BaMg₄Ge₃ in No. 123, electron carriers | r2SCAN+SOC (remark: The undoped crystal's own electrons and holes change the coefficient by 10 μV/K or more up to 10²⁰ per cm³ at 300 K, up to 10²⁰ at 600 K and up to 10²⁰ at 900 K, and the second set's often at heavier doping and lower temperature too. Those values, of which some even have their sign reversed, hang on the overlap, and on giving electrons and holes the same relaxation time. r2SCAN can close a real gap. HSE06 gives these bands no gap) | Seebeck coefficient at 600 K and a carrier concentration of 1e+18 cm⁻³: 37 μV K⁻¹ | Seebeck coefficient at 600 K and a carrier concentration of 1e+19 cm⁻³: 35 μV K⁻¹ | Seebeck coefficient at 600 K and a carrier concentration of 1e+20 cm⁻³: 9 μV K⁻¹ | Seebeck coefficient at 600 K and a carrier concentration of 1e+21 cm⁻³: -42 μV K⁻¹
La9InSn2 in P4/mmm | r2SCAN | d ln μ/d ln V of the magnetic moment μ: 9.51 | bulk modulus (K): 40.9 GPa
Sr₃AlSb₃ in No. 64, strontium vacancy (V_Sr), frac. coords [0, 0.19, 0.15], Wyckoff symbol 8f | r2SCAN+rVV10 with HSE06 band edges (remark: further charges may be stable) | N_unpaired (q = -1): 1 | N_unpaired (q = -2): 0.00
Rb₂Zn(SO₄)₂·6H₂O in No. 14 | r2SCAN | abs(CQ) for Zn: 9.95 MHz | highest Zn NQR frequency: 2.88 MHz | EFG Vzz (S): -0.66 ×10²¹ V/m² | asymmetry parameter of the electric field gradient at S: 0.63 | abs(CQ) for S: 1.11 MHz | highest S NQR frequency: 0.589 MHz
Ba₃ZrOs₂O₉ in No. 194 | r2SCAN | orbital-resolved DOS at EF for Ba 5d (eV⁻¹ per Ba atom): 0.077 | orbital-resolved DOS at EF for Zr 4d (eV⁻¹ per Zr atom): 0.11 | orbital-resolved DOS at EF for Os 5d (eV⁻¹ per Os atom): 2.16 | orbital-resolved DOS at EF for O 2p (eV⁻¹ per O atom): 0.21
V₂Te₂O₉ in No. 43 | the study of doping limits (r2SCAN, against HSE06's band edges) | n-type Fermi-level limit below EC: 0.37 eV
LaAgSb in No. 194 | r2SCAN | formation energy from the elements: -0.85 eV per atom
Y₃Sc₂Ge₃ in No. 193 | r2SCAN | modulus of rigidity (G): 61 GPa | Young's modulus: 146 GPa
CuTa₂O₆ (copper(II) tantalate) in No. 12 | HSE06, on the structure from r2SCAN+U | electronic dielectric constant: 4.56
Fr₄ZnP₂ in No. 166, same cell size and shape as Fr₄CdP₂ | PET-MAD-S 1.6 (machine-learned potential) | elastic stiffness c44: 2.81 GPa | Voigt-Reuss-Hill Poisson ratio ν_VRH: 0.376 | polycrystalline longitudinal sound velocity: 2.010 km s⁻¹ | transverse wave speed cT in a polycrystalline solid: 0.895 km s⁻¹ | Debye temperature from elastic constants: 84.06 K
Nb6VMo5 in Immm | r2SCAN (remark: metallic, and in good metals electrons carry most of the heat) | bulk/shear modulus ratio: 2.81 | longitudinal elastic wave velocity (vl): 5.79 km s⁻¹ | transverse speed of sound: 2.85 km s⁻¹ | mean sound speed: 3.20 km s⁻¹ | ΘD: 373 K | minimum phonon thermal conductivity: 0.98 W/mK
Cu₃AsSe₄ in No. 215, under 0.5 GPa | LDA (remark: without LO-TO splitting) | maximum zone-center phonon frequency (no LO-TO splitting): 233 1/cm
Ca₃Fe₆Sn₂O₁₆ in No. 6 | r2SCAN+U | iron 3d occupation number per atom: 5.7 | occupied Fe 3d band center relative to the valence band maximum: -6.09 eV | tin 5s occupation number per atom: 0.6 | occupied Sn 5s band center relative to the valence band maximum: -7.38 eV | tin 5p occupation number per atom: 0.9 | occupied Sn 5p band center relative to the valence band maximum: -4.84 eV
RbPdI₂Br₆ in No. 1 | r2SCAN+rVV10 | volume: 36.4 A^3/atom
Nb₄ZnC₂Sb in No. 187 | r2SCAN | DOS at EF with SOC: 0.41 per eV per atom
C₁₈H₁₂O₆Si in No. 2 | r2SCAN+SOC | valence-band spin splitting: 0.00 meV | linear spin-splitting coefficient for holes: 0.00 eV Å | conduction-band spin splitting: 0.00 meV | coefficient α of the linear-in-k spin splitting in the conduction band: 0.00 eV Å
SrEuNbVO₆ in No. 1 | HSE06 | largest sphere-integrated Eu moment magnitude: 6.75 μ_B | largest sphere-integrated V moment magnitude: 1.49 μ_B
Rb8Pd3PtGe4O16 in P-4, (100) surface | r2SCAN (remark: perhaps lowered by a distortion) | surface energy: 0.53 J/m2
La₃YCu₂ in No. 26 | r2SCAN | absorption cross section per particle volume (C_abs/V) for a small sphere immersed in water, 400 to 700 nm: 20 μm²/μm³ | absorption cross section per particle volume (C_abs/V) for a small sphere immersed in water, 700 to 1350 nm: 4.3 μm²/μm³
LaY2N3 in P4/nmm | r2SCAN | ρ: 6.17 g/cm³ | energy relative to the most stable decomposition products: 47 meV/atom | cohesive energy: 6.19 eV per atom
RhPd in No. 164 | LDA | volume: 13.8 A^3/atom
TlPb₂InBr₆ in No. 146 | r2SCAN+rVV10 | average Bader volume of Tl: 35.6 Å^3 | average Bader volume of Pb: 26.2 Å^3 | average Bader volume of In: 35.4 Å^3 | average Bader volume of Br: 40.4 Å^3
LaScF₆ in No. 225 | r2SCAN | density-of-states mass of conduction electrons: 43 mₑ | conduction-band effective DOS at 300 K: 7.2e+21 cm^-3 | ΔE to next CB: 0.00 eV | hole effective mass mp*: 6.7 mₑ | hole density-of-states effective mass: 24 mₑ | effective density of states for holes at T = 300 K: 3e+21 cm^-3
As₂SSe₂ in No. 166, -3% biaxial strain parallel to (0001) | LDA | lowest Γ-point phonon frequency excluding acoustic modes (imaginary reported as negative): 67.85 1/cm